First-principles data

r2SCAN predicts that the (100) facet of PtBaSi [P2_13, #198] (Si termination above Ba) has a direction-averaged surface stress (tensile positive) of 0.5 N/m. r2SCAN+U gives ZnMnSiO5 [P-1] an average partial charge on zinc by Bader partitioning of 1.40 e, an average partial charge on manganese by Bader partitioning of 2.09 e, an average partial charge on silicon by Bader partitioning of 3.32 e and an average partial charge on oxygen by Bader partitioning of -1.36 e.